First-principles data

Calculations on TiZrTe4 (space group No. 10) with rev-vdW-DF2 yield a cell volume of 168.9 Å³ and a number of formula units Z of 1.

With r²SCAN, we obtain for RuIr2Si2 (space group P-6m2) a cell volume of 73.85 Å³ and a number of formula units Z of 1.

With GGA-PBE, we obtain for Hf5GaSb3 (space group No. 193) a cell volume (18 atoms) of 373.7 Å³.

Calculations on BSbO4 (space group I41/amd) with SevenNet-0 (machine-learned potential) yield a cell volume (Z = 4) of 226.1 Å³ and a volume per atom of 9.419 Å³.

With Stillinger-Weber (force field), we obtain for Cd4HgSe5 (space group No. 119) a cell volume of 555.5 Å³ and a number of formula units Z of 2.

With r²SCAN, we obtain for Ba8SrPt4 (space group C2/m) a cell volume of 1194 Å³ and a number of formula units Z of 2.

With r²SCAN+rVV10, we obtain for MgIn2S4 (space group P-3m1) a cell volume of 165.8 Å³ and a number of atoms in the cell of 7.

Calculations on TaMo2Si3C6 (space group P3m1) with SCAN+rVV10 yield a cell volume (Z = 1) of 140.1 Å³.

Calculations on MnFe2Al2In (space group No. 139) with GGA-PBEsol yield a cell volume of 315.9 Å³ and a number of formula units Z of 4.

With r²SCAN+rVV10, we obtain for manganese disulphide (MnS2) (space group No. 186) a cell volume (6 atoms) of 109.7 Å³ and a volume per atom of 18.29 Å³.

Calculations on Mo2Se3Te (space group Pmn21) with PBE+D3(BJ) yield a cell volume of 251.2 Å³ and a number of formula units Z of 2.

Calculations on CoBiS (space group No. 31) with r²SCAN-L yield a cell volume (6 atoms) of 110.7 Å³.

Calculations on WBC (space group No. 187) with LDA yield a cell volume of 26.35 Å³, a number of atoms in the cell of 3 and a volume per atom of 8.782 Å³.

With rev-vdW-DF2, we obtain for Ca2HfZrP4 (space group No. 10) a cell volume of 167.0 Å³, a number of atoms in the cell of 8 and a volume per atom of 20.88 Å³.

With r²SCAN+U, we obtain for Rb2GaPuBr6 (space group P21/c) a cell volume (Z = 2) of 748.2 Å³ and a volume per atom of 37.41 Å³.

With r²SCAN, we obtain for La2PtZn3Al4 (space group No. 115) a cell volume (10 atoms) of 198.0 Å³.